First-principles data

Compound & Space group & Case & Method & Remark & Result \\
\hline
beta′-CuZn(111) surface & - & - & r2SCAN+rVV10 & - & specific surface energy 1.81 J m-2 \\
CaPdAs2O6 & No. 146 & - & PBEsol & doubtful: the cell may not be fully relaxed & lowest Γ-point phonon frequency excluding acoustic modes (imaginary reported as negative) -27.15 cm^-1; direction-averaged optical dielectric constant 5.200 \\
Zr3RuO & No. 63 & - & r2SCAN & - & formation energy per atom -1.43 eV per atom \\
AuBi3 & No. 11 & - & r2SCAN+rVV10 & metallic, and in good metals electrons carry most of the heat & Pugh's ratio B/G 3.80; longitudinal speed of sound 2.42 km s⁻¹; transverse speed of sound 1.07 km s⁻¹; mean sound velocity v_m 1.20 km s⁻¹; Debye temp. 117 K; minimum lattice thermal conductivity κ_min 0.27 W m⁻¹ K⁻¹ \\
SrMnSeO6 & P312 & at 300 K & r2SCAN+U & - & cubic anharmonicity of the forces at classical thermal amplitudes as a percentage of the harmonic term 12; percent of heat-carrying phonon scattering due to four-phonon processes 4; coherence contribution to lattice thermal conductivity in percent 2 \\
SrSbF5 & No. 57 & - & r2SCAN+rVV10 & - & calculated density 4.79 g/cm3; energy relative to the most stable decomposition products -38 meV per atom; E_coh per atom 4.62 eV per atom \\
aluminum orthoborate (AlBO3) & No. 182 & - & HSE06 & - & formation energy per atom -2.73 eV per atom \\
Y3Sc3IrSi2 & P-62m & - & r2SCAN & - & free-carrier plasma energy without interband screening 1.76 eV; smallest eigenvalue of the unscreened plasma frequency tensor 1.51 eV; position of the lowest plasmon resonance 14.25 eV; solar absorptance of an opaque sample 49 %; visible light transmittance of a 10 nm film 35 %; hyperbolic bandwidth 0.00 eV \\
LaAgSeS & No. 166 & - & r2SCAN+rVV10 shifted to the HSE06 gap & - & calculated absorption onset relative to the band gap 0.07 eV; direct absorption edge (α = 10 μm⁻¹) 3.11 eV; direct absorption coefficient at 589 nm 0.00 per μm; ideal PCE at 0.5 μm absorber thickness (direct transitions only) 9.4 % \\
SrCaTi2O6 & No. 26 & - & r2SCAN & - & minimum titanium–oxygen bond distance d_min 1.88 Å; minimum calcium–oxygen bond distance d_min 2.42 Å; minimum strontium–oxygen bond distance d_min 2.48 Å \\
Ba2InGaO5 & No. 74 & point defect Mg_{Ga}, under the most favorable growth conditions for the defect & r2SCAN with HSE06 band edges & further charges may be stable & formation energy at the VBM for charge state +1 1.11 eV; formation energy at the VBM for charge state -1 1.19 eV \\
CaMn4S8 & No. 166 & - & r2SCAN & - & principal component of the electric field gradient at the calcium site -2.92 ×10²¹ V/m²; quadrupole asymmetry parameter for calcium 0.00; Ca NQCC (absolute value) 2.88 MHz; highest nuclear quadrupole resonance frequency of calcium 0.617 MHz \\
BiInTeO6 & No. 163 & evaluated at temperature T = 300 K & r2SCAN & - & cubic anharmonicity of the forces at classical thermal amplitudes as a percentage of the harmonic term 14; percent of heat-carrying phonon scattering due to four-phonon processes 8; coherence contribution to lattice thermal conductivity in percent 8 \\
Sr4P2BrCl & No. 10 & - & r2SCAN+rVV10 & - & minimum strontium–phosphorus bond distance d_min 2.98 Å; minimum strontium–chlorine bond distance d_min 3.26 Å; minimum strontium–bromine bond distance d_min 3.28 Å \\
PtAgBi & No. 216 & - & r2SCAN & - & reflectivity at 450 nm 43 %; reflectivity at 550 nm 40 %; reflectivity at 633 nm 50 %; reflectivity at 650 nm 53 % \\
Pd5PtSn4 & No. 71 & - & r2SCAN & - & free-carrier plasma energy without interband screening 4.50 eV; smallest eigenvalue of the unscreened plasma frequency tensor 4.09 eV; position of the lowest plasmon resonance 14.00 eV; −ε′/ε″ (633 nm) 0.02; solar absorptance of an opaque sample 40 %; visible light transmittance of a 10 nm film 25 % \\
Fe2BP & No. 4 & - & r2SCAN & - & modulus of elasticity in shear 117 GPa; elastic modulus 292 GPa \\
Ca2Au4Al3Ge & No. 115 & - & r2SCAN & - & elastic tensor component C11 126 GPa; elastic tensor component C12 48.7 GPa; elastic tensor component C13 78.8 GPa; elastic tensor component C33 127 GPa; elastic tensor component C44 26.2 GPa; elastic tensor component C66 23.8 GPa \\
MnCoAs2 & Pmc21 & - & r2SCAN & - & logarithmic volume derivative of the magnetic moment 1.53; bulk modulus 86.8 GPa \\
Ta5Fe & No. 123 & - & r2SCAN & - & magnetic moment per atom 0.00 μ_B/atom \\
Sc2Pd4CuSn & No. 166 & - & r2SCAN & - & hyperbolic bandwidth 0.00 eV; absorptive part ε_2 of the interband dielectric function averaged from 800 to 2500 nm 33 \\
Ca2ZrSnS6 & No. 14 & -0.8% (001) biaxial strain & r2SCAN & - & directionally averaged hole effective mass (harmonic mean) 0.647 m_e; strain energy 1.418 meV per atom; direction-averaged in-plane stress σ_ip (positive for tension) -1.200 GPa \\
VMoNiIr & No. 47 & - & r2SCAN & - & bulk modulus B 278 GPa \\
Mg2Ru5P3 & No. 36 & 99Ru Mössbauer parameters & r2SCAN & - & site-averaged isomer shift δ_IS (rel. to Ru metal) -0.44 mm/s \\